First-principles data

At the HSE level, BeZnSn2As4 (#121) shows a unit-cell volume (16 atoms) of 380.0 Å³.
According to r²SCAN+rVV10, La4SiTe3 (#139) has a unit-cell volume of 528.3 Å³ and a number of atoms in the cell of 16.
At the HSE level, MnGa4As4Se (#160) shows a unit-cell volume (hexagonal axes) of 704.1 Å³ and a number of atoms in the cell of 30.
At the r²SCAN+rVV10 level, LiTlBa2Mg4Cr2O8(PO4)4 (#146) shows a unit-cell volume (hexagonal axes) of 1393 Å³ and a number of formula units Z of 3.
According to HSE, HfTiMo2O10 (#2) has a unit-cell volume of 225.9 Å³, a number of formula units Z of 1 and a volume per atom of 16.13 Å³.
At the GGA-PBEsol level, ZrTi2TaN (#123) shows a unit-cell volume (5 atoms) of 76.11 Å³ and a volume per atom of 15.22 Å³.
At the r²SCAN level, MgLa2Zn (#225) shows a unit-cell volume of 459.3 Å³ and a number of atoms in the cell of 16.
According to r²SCAN, Cu2HgIn2S5 (Cm) has a unit-cell volume (20 atoms) of 442.6 Å³.
At the r²SCAN+rVV10 level, ErFeO3 orthoferrite shows a unit-cell volume of 217.6 Å³, a number of formula units Z of 4 and a volume per atom of 10.88 Å³.
At the Stillinger-Weber (force field) level, Hg3SSe2 (Cc) shows a unit-cell volume (Z = 4) of 650.2 Å³ and a volume per atom of 27.09 Å³.
According to r²SCAN+rVV10, Nb2S3 (#58) has a unit-cell volume (Z = 8) of 724.0 Å³.
At the r²SCAN level, IrPSe (Pca21) shows a unit-cell volume (12 atoms) of 198.6 Å³.
At the r²SCAN+D3(BJ) level, ZrTiV2S8 (#12) shows a unit-cell volume of 458.2 Å³, a number of atoms in the cell of 24 and a volume per atom of 19.09 Å³.
At the r²SCAN level, In3Al3Sb2As4 (#156) shows a unit-cell volume of 333.5 Å³ and a number of atoms in the cell of 12.
At the r²SCAN+rVV10 level, Ag4PtSe3 (C2/c) shows a unit-cell volume of 643.8 Å³ and a number of atoms in the cell of 32.
At the r²SCAN level, CaYSe2 (#123) shows a unit-cell volume (4 atoms) of 98.60 Å³.